## rhombohedral LiSr4Tm3Se8 (R-3m, rhombohedral)
DFT-r2SCAN results
ρ(300 K): 30.0 μΩ cm

## monoclinic FrClF4 (C2/c, monoclinic)
DFT-r2SCAN results
ΔHf: -1.53 eV per atom

## Fe7N2 (C2221)
DFT-r2SCAN results
ΔHf: 0.01 eV per atom

## hexagonal BaAgSi (P6_3/mmc, hexagonal), (11-20) face, 4.4 Å slab
r2SCAN+SOC results
surface energy: 0.77 J m-2

## monoclinic SrGe2O3S2 (P2_1/c, monoclinic)
DFT-r2SCAN results
average Bader volume of Sr: 19.2 Å³
average Bader volume of Ge: 9.5 Å³
average Bader volume of O: 15.1 Å³
average Bader volume of S: 32.7 Å³

## LaYNi2Au (Amm2), 1 + 1 superlattice
PET-OMat-S (machine-learned potential) results
bulk elastic modulus: 78 GPa

## trigonal WCrSi4C6 (P3m1, trigonal), +2.4% (0001) biaxial strain, out-of-plane dimension fixed
MS0 results
magnetic moment per atom: 0.17 μ_B/atom

## hexagonal KNi2In9 (P6/mmm, hexagonal)
DFT-r2SCAN results
magnitude of the Ni quadrupole coupling constant: 4.40 MHz
highest NQR transition frequency for Ni: 2.20 MHz